Computed values

MnPd7 (space group Fm-3m) was studied in r2SCAN, where its scattering efficiency of the strongest Raman-active phonon equals 0 ×10⁻⁹ per cm per sr and its summed Raman efficiency ΣS_i (all peaks) equals 0 ×10⁻⁹ per cm per sr. rock-salt LaP (space group Fm-3m) was studied in r2SCAN+rVV10, where its scattering efficiency of the strongest Raman-active phonon equals 0 ×10⁻⁹ per cm per sr and its summed Raman efficiency ΣS_i (all peaks) equals 0 ×10⁻⁹ per cm per sr.